Simulation summary

When Mg2GaSbN4 (Pc) is calculated with r2SCAN, harmonic, at constant volume, the harmonic heat capacity at 298 K by r2SCAN is 142.4 J/(mol K).
When Ge1 Pb1 Te2 (R3m) is calculated with r2SCAN+rVV10, harmonic, at constant volume, the harmonic heat capacity at 298 K by r2SCAN is 98.4 J/(mol K).
We ran r2SCAN+rVV10, harmonic, at constant volume on Bi1 Sb3 Se6 (P21/m) and found that its harmonic heat capacity at 298 K by r2SCAN is 242 J/(mol K).
We ran r2SCAN, harmonic, at constant volume on ordered Sr0.75Ca0.25O (Pm-3m) and found that its harmonic heat capacity at 298 K by r2SCAN is 44.4 J/(mol K).
We ran r2SCAN+rVV10, harmonic, at constant volume on ordered Hg0.5Cd0.5Br2 (R-3m) and found that its harmonic heat capacity at 298 K by r2SCAN is 73.2 J/(mol K).
We ran r2SCAN, harmonic, at constant volume on Al6 Mg1 O10 (Cm) and found that its harmonic heat capacity at 298 K by r2SCAN is 272 J/(mol K).
When Al5 Ru8 Ta3 (Pm-3m) is calculated with r2SCAN, harmonic, at constant volume, the harmonic heat capacity at 298 K by r2SCAN is 360 J/(mol K).
We ran r2SCAN, harmonic, at constant volume on HfNi5 (F-43m) and found that its harmonic heat capacity at 298 K by r2SCAN is 138.6 J/(mol K).
We ran r2SCAN, harmonic, at constant volume on P1 Ta1 (P-6m2) and found that its harmonic heat capacity at 298 K by r2SCAN is 43.2 J/(mol K).
We ran r2SCAN, harmonic, at constant volume on N1 O2 Zr5 (C2/c) and found that its harmonic heat capacity at 298 K by r2SCAN is 171.2 J/(mol K).
When Zn2GaO2N (P63mc) is calculated with r2SCAN, harmonic, at constant volume, the harmonic heat capacity at 298 K by r2SCAN is 114.6 J/(mol K).
When Ga4GeSb2Te (I-42m) is calculated with r2SCAN+rVV10, harmonic, at constant volume, the harmonic heat capacity at 298 K by r2SCAN is 189.6 J/(mol K).
When SnNb2O6 (C2/c) (element: Sn) is calculated with r2SCAN, harmonic, at constant volume, the harmonic heat capacity at 298 K by r2SCAN is 174.6 J/(mol K).
When Be2B2O5 (Pna21) is calculated with r2SCAN, harmonic, at constant volume, the harmonic heat capacity at 298 K by r2SCAN is 104.4 J/(mol K).
When Pd1 Pt8 Tc2 (C2/m) is calculated with r2SCAN, harmonic, at constant volume, the harmonic heat capacity at 298 K by r2SCAN is 264 J/(mol K).
When Ac1 Al1 O3 (Pm-3m) is calculated with r2SCAN, harmonic, at constant volume, the harmonic heat capacity at 298 K by r2SCAN is 95.5 J/(mol K).
We ran r2SCAN, harmonic, at constant volume on wurtzite-stannite Cu2MgSiS4 and found that its harmonic heat capacity at 298 K by r2SCAN is 173.6 J/(mol K).
When TlSe-type TlInS2 is calculated with r2SCAN+rVV10, harmonic, at constant volume, the harmonic heat capacity at 298 K by r2SCAN is 94.0 J/(mol K).
We ran r2SCAN, harmonic, at constant volume on Al2 Ca1 O4 (P21) and found that its harmonic heat capacity at 298 K by r2SCAN is 119.7 J/(mol K). In experiments on Al2 Ca1 O4 (P21/c), the heat capacity is 120.6 J/(mol K) (298 K).
When Hf2 Pd3 Zn1 (P4mm) is calculated with r2SCAN, harmonic, at constant volume, the harmonic heat capacity at 298 K by r2SCAN is 144.6 J/(mol K).
When NiRu3Al4 (Im-3m) is calculated with r2SCAN, harmonic, at constant volume, the harmonic heat capacity at 298 K by r2SCAN is 175.2 J/(mol K).
We ran r2SCAN+rVV10, harmonic, at constant volume on ordered Mg0.5Cd0.5Te0.5S0.5 (P3m1) and found that its harmonic heat capacity at 298 K by r2SCAN is 46.8 J/(mol K).
We ran r2SCAN, harmonic, at constant volume on Ca1 F6 Zn2 (P-31m) and found that its harmonic heat capacity at 298 K by r2SCAN is 195.3 J/(mol K).
When double perovskite Sr2ScNbO6 (P21/c) is calculated with r2SCAN, harmonic, at constant volume, the harmonic heat capacity at 298 K by r2SCAN is 201 J/(mol K).